RbAgH2I4 [I222] | MACE-MPA-0 (machine-learned potential) | volume of the unit cell: 580.5 Å³ | number of atoms in the cell: 16
Hf4C3N [Pm-3m] | PET-OMAD-S (machine-learned potential) | volume of the unit cell: 96.10 Å³ | number of atoms in the cell: 8